First-principles data

* t-lithium iron(III) oxide (Pna2_1): the RPA on the spins' coupling (on r²SCAN+U's orbitals) FM stabilisation energy in the random-phase approximation (RPA) -263 meV per magnetic atom, exchange coupling J through a single anion (RPA) -65.8 meV